First-principles data

According to HSE06, Zr5Ru4In [P4/mmm] (+1.2% uniaxial strain along [100]) (remark: doubtful) has a D(E) averaged from about 0.2 eV below to about 0.2 eV above E_F of 0.206 states/eV per atom.